Simulation summary

With r²SCAN+U, we obtain for Mo3Zn2O8 (P63mc, hexagonal) a magnetic moment per formula unit of 0.00 μB.
With DFT (r2SCAN), we obtain for SiC (P-3m1) a magnetic moment of 0.00 μB/formula unit.
Calculations on MoFeF6 (R-3, rhombohedral) with DFT (r2SCAN) yield a total magnetic moment of 2.0 μB per formula unit.
With DFT (r2SCAN), we obtain for Ba5Sb2O2 (Cc, monoclinic) a net magnetisation per formula unit of 0.00 μB.
Calculations on FeLi2GeO4 (Cm, monoclinic) with r²SCAN+U yield a magnetic moment per formula unit of 0.00 μB.
Calculations on Ag2LiGe (Fm-3m, cubic) with DFT (r2SCAN) yield a magnetic moment per formula unit of 0.00 μB.
With DFT (r2SCAN), we obtain for MgSr2PoO6 (R-3, rhombohedral) a magnetic moment of 0.00 μB/formula unit.
With hybrid DFT (HSE06), we obtain for Y2CTe (P63/mmc, hexagonal) a net magnetisation per formula unit of 0.00 μB.
With r²SCAN+rVV10, we obtain for K2MgSe2 (Ibam) a total magnetization of 0.00 μB per formula unit.
Calculations on monoclinic sodium nickel oxide with HSE03 (remark: other calculations of this phase find no net moment) yield a magnetic moment of 1.0 μB/formula unit.
Calculations on AgIrLu2 (Fm-3m, cubic) with r²SCAN+rVV10 yield a magnetic moment of 0.00 μB per formula unit.
With DFT (r2SCAN), we obtain for Cu2HgGeS4 (Pc) a magnetic moment of 0.00 μB per formula unit.
With optB88-vdW, we obtain for IrEuGe3 (I4mm, tetragonal) (remark: in its own antiferromagnetic order) a net magnetisation per formula unit of 0.00 μB.
Calculations on InMnTlI4 (P21/m, monoclinic) with r²SCAN+U+rVV10 yield a magnetic moment of 0.00 μB/formula unit.
With hybrid DFT (HSE06), we obtain for MgZnGa4N4 (P-3m1) a magnetic moment of 0.00 μB per formula unit.
Calculations on RhSrP (P63/mmc, hexagonal) with r²SCAN+rVV10 yield a magnetic moment per formula unit of 0.00 μB.
With DFT (r2SCAN), we obtain for Hf5NiBa24O36 (P-3, trigonal) a total magnetic moment of 0.00 μB/formula unit.
With DFT (r2SCAN), we obtain for WCo3 (R-3m) (remark: another spin order may be lower) a total magnetic moment of 1.43 μB per formula unit.
Calculations on RuAlHg6Mg8Te16 (Cm, monoclinic) with r²SCAN+rVV10 yield a magnetic moment of 0.00 μB/formula unit.
With DFT (r2SCAN), we obtain for ScTi5Co6 (Immm) a net magnetisation per formula unit of 4.63 μB.
With r²SCAN+rVV10, we obtain for BiTl5 (C2/m, monoclinic) a net moment per formula unit of 0.00 μB.
Calculations on SnZnMgGeN4 (Pc, monoclinic) with DFT (r2SCAN) yield a total magnetic moment of 0.00 μB per formula unit.
Calculations on Cu3Fe2Ge (P63/mmc, hexagonal) with DFT (r2SCAN) (remark: another spin order may be lower) yield a magnetic moment of 5.62 μB/formula unit.
Calculations on KBiP2O7 (P21/c) with DFT (r2SCAN) yield a net magnetic moment of 0.00 μB per formula unit.
Calculations on Sn7Mg12Sr2 (I4/mmm, tetragonal) with DFT (r2SCAN) yield a net magnetic moment of 0.00 μB/formula unit.
With r²SCAN+rVV10, we obtain for CeSr2Cs3Se6 (C2/m, monoclinic) a total magnetic moment of 0.95 μB/formula unit.
Calculations on GaAgCoSe2S (P1, triclinic) with DFT (PBEsol) (remark: not the ground state) yield a total spin moment of 2.26 μB/formula unit.
Calculations on spinel cobalt orthogermanate with hybrid DFT (HSE06) (remark: the magnetic order is undecided) yield a total magnetization of 6.00 μB per formula unit.
With DFT (PBE), we obtain for Gd3SbO3 (C2/m, monoclinic) a magnetic moment per formula unit of 0.00 μB.
With r²SCAN+U, we obtain for In3NiO6 (P-3, trigonal) (remark: the magnetic order is undecided) a total spin moment of 1.0 μB per formula unit.
With DFT (r2SCAN), we obtain for Rb2PbGeBr6 (Pc) a magnetic moment per formula unit of 0.00 μB.
Calculations on BaVN2O8 (C2/m) with PBE+U (remark: another spin order may be lower) yield a total spin moment of 1.00 μB per formula unit.